Simulation summary

According to DFT-r2SCAN, Hf<sub>4</sub>InAlC<sub>2</sub> (#187) has a formation energy of -0.79 eV per atom.

According to DFT-r2SCAN, MgCo<sub>5</sub>Al<sub>4</sub> (#123) has a formation energy of -0.36 eV per atom.

At the r2SCAN+rVV10 level, CaBiCuSe<sub>3</sub> (#11) shows a formation energy of -0.94 eV per atom.

At the DFT-r2SCAN level, Sc<sub>2</sub>Co<sub>4</sub>MgZn (#38) (remark: doubtful: it includes the strain energy of another functional's geometry) shows a formation energy of -0.01 eV per atom.

At the DFT-r2SCAN level, Ta2GaC MAX phase (P63/mmc) shows a formation energy of -0.60 eV per atom.

At the DFT-r2SCAN level, breyite (calcium metasilicate) (#2) shows a formation energy of -3.26 eV per atom. Experimentally, CaSiO3 (P-1) has a formation enthalpy of -1636 kJ/mol (β-wollastonite, 298 K).

According to DFT-r2SCAN, Sr<sub>2</sub>Nb<sub>5</sub>O<sub>9</sub> (#123) has a formation energy of -2.80 eV per atom.

At the DFT-r2SCAN level, ScV5Ge5 (C2/m) shows a formation energy of -0.48 eV per atom.